Ca$_{3}$Sc$_{2}$O$_{6}$ [No. 139] was studied in SG4, where its hole conductivity effective mass (directional harmonic mean) equals 1.224 m_e.
Ni$_{7}$GeO$_{12}$ [No. 146] (start: r²SCAN) was studied in spin-polarised G0W0 from r²SCAN (with r²SCAN+U's spin-orbit coupling added), where its QP gap E$_{g}$ (G0W0/r2SCAN, with spin-orbit interaction) equals 1.44 eV, its CBM exchange splitting Δ$_{ex}$ (G₀W₀/r²SCAN + SOC) equals 0.04 eV and its energy of the lowest unoccupied d level above the conduction band minimum (G0W0 on r2SCAN, with SOC) equals 0.00 eV.
Within r2SCAN, Nb$_{3}$CSe$_{3}$ [No. 11] is found to have an occupation n_4d per Nb atom of 4.0, an occupied Nb 4d band centre relative to E$_{F}$ of -3.46 eV, an occupation n_2p per C atom of 3.2, an occupied C 2p band centre relative to E$_{F}$ of -4.73 eV, an occupation n_4p per Se atom of 4.4 and an occupied Se 4p band centre relative to E$_{F}$ of -3.64 eV.
Within r2SCAN, Ba$_{2}$AlRuO$_{6}$ [No. 166] (evaluated at temperature T = 600 K) is found to have a Λ$_{median}$ of heat-carrying phonons of 15 nm, a median group speed of heat-conducting phonon modes of 2.9 km s⁻¹ and a τ$_{median}$ of heat-conducting phonons of 5.3 ps.
Within r²SCAN+rVV10 with HSE06 band edges, Se on Sn's site in Sn3TeSe8 [R-3m] (in the growth that favours it most) (remark: further charges may be stable) is found to have a defect formation energy ΔH$_{D}$,q (q = 0, E$_{F}$ = E$_{V}$) of 0.53 eV.
Within r2SCAN, Sr$_{2}$MgAu$_{3}$As$_{4}$ [No. 115] is found to have a Sr 4d PDOS at E$_{F}$ (states/eV/Sr atom) of 0.073, an Au 5d PDOS at E$_{F}$ (states/eV/Au atom) of 0.064, an As 4s PDOS at E$_{F}$ (states/eV/As atom) of 0.024 and an As 4p PDOS at E$_{F}$ (states/eV/As atom) of 0.22.
Within r2SCAN, Li$_{2}$PmCoH$_{8}$ [No. 164] is found to have an electron density-of-states effective mass of 1.4 m_e, an effective DOS N$_{c}$ (T = 300 K) of 4.4e+19 per cm³, an energy separation between the two lowest conduction bands of 1.25 eV, an effective mass of a hole (m*$_{h}$) of 0.32 m_e, an effective hole mass for density of states calculations of 0.56 m_e and an effective density of states at the valence band edge at 300 K of 1.1e+19 per cm³.
ScRu6Ge6 [P6/mmm] was studied in r2SCAN, where its mean net atomic charge of Sc from Bader analysis equals 1.64 e, its mean net atomic charge of Ru from Bader analysis equals -0.35 e and its mean net atomic charge of Ge from Bader analysis equals 0.08 e.
Cu$_{2}$ZnO$_{4}$ [No. 88] was studied in HSE06, where its calculated minimum direct band gap equals 2.04 eV and its calculated E$_{gap}$ with SO coupling equals 1.69 eV.
NaAg2YF6 [C2/m] was studied in r2SCAN, where its E$_{g}$ (r2SCAN, no SOC) equals 2.88 eV.
Pd$_{2}$PtGe$_{2}$ [No. 36] was studied in r2SCAN, where its Pd 4d PDOS at E$_{F}$ (states/eV/Pd atom) equals 0.17, its Pt 5d PDOS at E$_{F}$ (states/eV/Pt atom) equals 0.25, its Ge 4s PDOS at E$_{F}$ (states/eV/Ge atom) equals 0.058 and its Ge 4p PDOS at E$_{F}$ (states/eV/Ge atom) equals 0.33.
Cd4Al6O12Te [I-43m] was studied in r2SCAN, where its formation energy per atom equals -2.55 eV/atom.
Within r2SCAN, HfTi2O6 [Fddd] is found to have a formation energy per atom of -3.45 eV/atom.
Within r²SCAN+rVV10, C$_{10}$H$_{12}$N$_{4}$O$_{5}$S$_{2}$Zn [No. 15] is found to have an electric field gradient (EFG) V$_{zz}$ at zinc nuclei of -5.23 ×10²¹ V/m², a zinc electric field gradient (EFG) asymmetry parameter of 0.35, a magnitude of the Zn quadrupole coupling constant of 15.4 MHz, a highest zero-field quadrupole resonance frequency of the Zn nuclei of 4.52 MHz, an electric field gradient (EFG) V$_{zz}$ at sulfur nuclei of 17.9 ×10²¹ V/m² and a sulfur electric field gradient (EFG) asymmetry parameter of 0.83.
A 2D form of ordered WS$_{1.5}$Te$_{0.5}$ [No. 10] (1-layer) was studied in TASK (remark: doubtful), where its E$_{vac}$ − E$_{VBM}$ equals 4.79 eV.
BiAlV$_{2}$O$_{8}$ [No. 164] was studied in r2SCAN, where its occupation n_3d per V atom equals 2.9, its band center ε_3d − E$_{VBM}$ of occupied V states equals -3.31 eV, its occupation n_2p per O atom equals 4.9 and its band center ε_2p − E$_{VBM}$ of occupied O states equals -2.45 eV.
The (10$\bar{1}$1) surface of Li$_{7}$In$_{2}$ [No. 164] was studied in r2SCAN, where its surface formation energy equals 0.62 J m⁻².
Within r²SCAN+U, Cs4Co3F10 [P-1] is found to have an electron density-of-states effective mass of 14 m_e, an effective DOS N$_{c}$ (T = 300 K) of 1.4e+21 per cm³, an energy separation to the next conduction band of the same spin of 0.17 eV, an E$_{CBM}$(opposite spin) − E$_{CBM}$ of 0.03 eV, an effective hole mass for density of states calculations of 18 m_e and an effective density of states at the valence band edge at 300 K of 2e+21 per cm³.
FrNiCl$_{3}$ [No. 194] was studied in r²SCAN+U+rVV10 shifted to the HSE06 gap, where its energy at which direct absorption first reaches 1 per micrometre equals 4.62 eV, its calculated energy difference ΔE (absorption onset minus band gap) equals 0.14 eV, its energy at which direct absorption first reaches 10 per micrometre equals 5.04 eV, its absorption coefficient at 589 nm from direct transitions equals 0.00 per μm and its ideal solar cell efficiency for a 0.5 μm thick absorber with direct absorption only equals 0.0 %.
wurtzite zinc(II) oxide [No. 186] ((10$\bar{1}$0) plane strained biaxially by -3%) was studied in PBEsol, where its lowest Γ-point phonon frequency excluding acoustic modes (imaginary reported as negative) equals 82.49 1/cm.
Within HSE06, monoclinic neodymium dititanate [No. 4] (remark: 4f levels left out) is found to have a calculated minimum direct band gap of 4.55 eV.
Within r2SCAN, TiRu$_{7}$O$_{16}$ [No. 71] (evaluated at temperature T = 600 K) is found to have a κ$_{ph}$ ∥ a of 6.4 W/mK, a κ$_{lat}$ (b axis) of 6.5 W/mK and a lattice thermal conductivity along [001] of 8.0 W/mK.
ordered BeSnAs$_{1.5}$P$_{0.5}$ [No. 5] was studied in HSE06, where its atomic volume equals 21.5 A^3/atom.
Within r2SCAN, Ce2HS2F [P-6m2] is found to have a magnetization M of 0.33 μB/atom.
ZrPt$_{2}$Cu [No. 139] (in the TiPt$_{2}$Cu lattice) was studied in PBEsol, where its electronic density of states near the Fermi level (within about 0.2 eV) equals 0.348 states/eV per atom, its Fermi velocity averaged over the Fermi surface equals 6.022 10⁵ m/s, its ħω_p (directional average) equals 5.178 eV, its in-plane Drude plasma frequency equals 4.408 eV, its intraband plasma frequency ω$_{p}$ (E ∥ c) equals 6.448 eV and its (ρλ)_avg over directions equals 12.32 10⁻¹⁶ Ω m².
Within r2SCAN, NiAs-type IrSn [No. 194] is found to have a most intense Raman peak of 160 1/cm.
Al$_{3}$B$_{5}$N$_{5}$As$_{3}$ [No. 156] was studied in r2SCAN, where its atomic volume equals 11.0 A^3/atom.
O on N's site in PNF2 [Cmc21] was studied in HSE06, where its (1+/1-) transition level above the valence band equals 3.91 eV and its (1+/1-) transition level below the conduction band equals 3.75 eV.
Within r2SCAN, Si on O's site in amorphous Hf2Si2O5N2 (mean over sites) (remark: the same calculation in HSE06 failed its lab check in oxides; a learned potential made the glass) is found to have a (2+/1+) double donor level above the valence band of 2.26 eV, a (1+/0) donor level above the valence band of 1.63 eV, an acceptor ionization energy (0/1-) of 2.90 eV, a (1-/2-) double acceptor level above the valence band of 2.76 eV, a (2+/0) transition level above the valence band of 1.95 eV and a (1+/1-) transition level above the valence band of 2.26 eV.
Within r²SCAN+rVV10 shifted to the HSE06 gap, monoclinic MnSb$_{2}$S$_{4}$ [No. 12] is found to have a n$_{∞}$ of 3.07, an ε$_{∞}$ of 9.42, a refractive index n (λ = 589 nm) of 3.61, a zero-frequency electronic birefringence Δn(0) of 0.323, a Δn(589 nm) of 0.420 and an energy at which direct absorption first reaches 1 per micrometre of 2.19 eV.
Ag$_{2}$HfTe$_{3}$ [No. 11] was studied in r²SCAN+rVV10, where its bulk modulus B$_{0}$ equals 25 GPa.
Within r²SCAN+rVV10, InZr$_{4}$S$_{8}$ [No. 166] is found to have a ρλ along the worst axis of 220 ×10⁻¹⁶ Ω m².